DFT results

According to N12-SX, RbPbH2 (rubidium lead hydride) [No. 5] has an electron band mass of 0.36 m₀.